DFT results

## RhSn [P63/mmc]
r²SCAN results
total magnetic moment: 0.00 μB/formula unit

## NbTeCl [R3m]
r2SCAN+rVV10 results
total magnetic moment: 0.00 μB/formula unit

## Li2Pd3B [P4332]
r²SCAN results
total magnetic moment: 0.00 μB/formula unit

## CoPt3Cu4 [C2]
GGA-PBEsol results
remark: doubtful: it relaxed to a cell whose proportions differ from the given one's by over 8%; another spin order may be lower
total magnetic moment: 2.21 μB/formula unit

## Te2SO7 [Pmn21]
r2SCAN+rVV10 results
total magnetic moment: 0.00 μB/formula unit

## cubic pyrochlore Y2Ge2O7
r²SCAN results
total magnetic moment: 0.00 μB/formula unit

## CeYS3 [Pnma]
r²SCAN results
total magnetic moment: 1.0 μB/formula unit

## Mn14FeGa [Cmmm]
r²SCAN results
total magnetic moment: 7.85 μB/formula unit

## Sc2Ti3Ga4 [P21/c]
r²SCAN results
total magnetic moment: 2.65 μB/formula unit

## Eu2Re3B6 [C2/c]
PBE+U results
total magnetic moment: 0.00 μB/formula unit

## BeThN2 [R-3m]
r2SCAN+rVV10 results
total magnetic moment: 0.00 μB/formula unit

## CdAs2 [I4122]
HSE06+D3 results
total magnetic moment: 0.00 μB/formula unit

## BaCu6P2 [P4/mmm]
r2SCAN+rVV10 results
total magnetic moment: 0.00 μB/formula unit

## PtCrSbO6 [P21]
r2SCAN+U results
total magnetic moment: 0.00 μB/formula unit

## Ti3O5 [C2/m]
r²SCAN results
total magnetic moment: 0.00 μB/formula unit

## AlB2-type BaGa2 [P6/mmm]
r²SCAN results
total magnetic moment: 0.00 μB/formula unit

## Li2CoTiO4 [C2]
r2SCAN+U results
total magnetic moment: 0.00 μB/formula unit

## NaCl-type ThSb
GGA-PBE results
total magnetic moment: 0.00 μB/formula unit

## Ti2AsF [Cmmm]
r2SCAN+U results
total magnetic moment: 0.00 μB/formula unit

## MnFePt2Ni4 [C2/m]
RPBE results
remark: another spin order may be lower
total magnetic moment: 9.80 μB/formula unit

## double perovskite LiLa2SbO6
HSE results
total magnetic moment: 0.00 μB/formula unit

## Mg4CdZnN4 [P4/mmm]
r²SCAN results
total magnetic moment: 0.00 μB/formula unit

## SrMnSn2O7 [Ama2]
PBE+U results
remark: another spin order may be lower
total magnetic moment: 3.00 μB/formula unit

## SrNi2(PO4)2 [R-3]
r2SCAN+U results
total magnetic moment: 0.00 μB/formula unit